{"compound": "SrAu2Ga2", "space_group": "P4/nmm", "method": "PBEsol+SOC", "phonon cutoff energy [meV]": 24}
{"compound": "orthorhombic NiZr₃N", "space_group": "Cmcm, No. 63", "method": "DFT (r2SCAN)", "phonon cutoff energy [meV]": 61}
{"compound": "cubic Ag₇Pt", "space_group": "Fm3̄m, No. 225", "method": "PBEsol+SOC", "phonon cutoff energy [meV]": 24}
{"compound": "tetragonal MgCa₂Sr₂", "space_group": "I4/mmm, No. 139", "method": "DFT (r2SCAN)", "phonon cutoff energy [meV]": 21}
{"compound": "rhombohedral Zn₂Au₂Pd", "space_group": "R3̄m, No. 166", "method": "PBEsol+SOC", "phonon cutoff energy [meV]": 26}
{"compound": "orthorhombic Ti₂HfN₃", "space_group": "Immm, No. 71", "method": "DFT (r2SCAN)", "phonon cutoff energy [meV]": 83}
{"compound": "tetragonal Pt₂PdSc", "space_group": "P4/mmm, No. 123", "method": "PBEsol+SOC", "phonon cutoff energy [meV]": 32}
{"compound": "orthorhombic AlPdCa", "space_group": "Pbcm, No. 57", "method": "DFT (r2SCAN)", "phonon cutoff energy [meV]": 44}